Computed values

Formula; Symmetry; Method; ωp [eV]; Fermi-surface rms average of vF [×10⁵ m/s]; Figure of merit ρ0λ [×10⁻¹⁶ Ω m²]; Minimum unscreened plasma frequency [eV]; Maximum plasma frequency [eV]; Resistivity–mean free path product along the best axis [×10⁻¹⁶ Ω m²]
Ca3Rh6Ge5; Pmmn, #59; r2SCAN; 2.97; 4.29; 25.3; 1.60; 4.11; 13.7